Calculated properties

1. SrVO2 in C2/m: PBEsol conventional cell volume (Z = 2) 97.74 Å³, volume per atom 12.22 Å³
2. Al2MoTe4 in P422: r2SCAN+rVV10 conventional cell volume 418.2 Å³, number of atoms in the cell 14
3. Ir8Pt in C2/m: HSE06 conventional cell volume 253.8 Å³, number of atoms in the cell 18
4. Rh in Fm-3m: PET-MAD-S 1.6 (machine-learned potential) conventional cell volume 55.01 Å³, number of atoms in the cell 4
5. LiTlS in P3m1: r²SCAN conventional cell volume (Z = 1) 73.92 Å³, volume per atom 24.64 Å³
6. NiPtH6 in R-3: SevenNet-l3i5 (machine-learned potential) conventional cell volume (hexagonal axes) 193.2 Å³, number of atoms in the cell 24, volume per atom 8.052 Å³
7. ScZr3N4 in Pm-3m: PBEsol conventional cell volume 92.96 Å³, number of atoms in the cell 8
8. AlPSnS in P3m1: LDA conventional cell volume 92.55 Å³, number of formula units Z 1
9. In6Al2PtO8 in Fm-3m: LDA conventional cell volume 953.3 Å³, number of atoms in the cell 68
10. Mg2VO3 in P-3m1: r2SCAN+U conventional cell volume 57.24 Å³, number of formula units Z 1
11. SbB2O2F5 in P1: r2SCAN+rVV10 conventional cell volume (Z = 1) 131.7 Å³, volume per atom 13.17 Å³
12. GeSiC2 in R3m: PET-OMAD-S (machine-learned potential) conventional cell volume (hexagonal axes) 137.8 Å³, number of formula units Z 3
13. MgZnSi2P4 in C2: r²SCAN conventional cell volume 635.5 Å³, number of formula units Z 4, volume per atom 19.86 Å³
14. LiNiO6I in P312: PET-OMAD-S (machine-learned potential) conventional cell volume (Z = 1) 100.7 Å³
15. Ge11Si6 in I-4: HSE06 conventional cell volume 1484 Å³, number of atoms in the cell 68
16. Cs2TlMo3F12 in C2/m: r2SCAN+U conventional cell volume (Z = 2) 694.8 Å³, volume per atom 19.30 Å³
17. Cr6In6P2N in C2/m: PET-OMat-S (machine-learned potential) conventional cell volume 523.0 Å³, number of atoms in the cell 30
18. Al4BNSb4 in R3m: r²SCAN conventional cell volume (hexagonal axes, 30 atoms) 689.9 Å³
19. CaPtO3 in Cmcm: r²SCAN conventional cell volume (20 atoms) 230.3 Å³, volume per atom 11.51 Å³
20. SrZr2CN2 in P-3m1: r²SCAN conventional cell volume 253.1 Å³, number of formula units Z 3
21. AlGe2Sb in I-42d: PBEsol conventional cell volume 420.5 Å³, number of atoms in the cell 16
22. Na2GeSeCl2 in Pmn21: r2SCAN+rVV10 conventional cell volume (24 atoms) 538.1 Å³, volume per atom 22.42 Å³
23. Co4NiAg3 in R-3m: EAM (force field) conventional cell volume (hexagonal axes, 24 atoms) 327.4 Å³, volume per atom 13.64 Å³
24. BaMn2O4 in P21/m: r2SCAN+U conventional cell volume (14 atoms) 195.2 Å³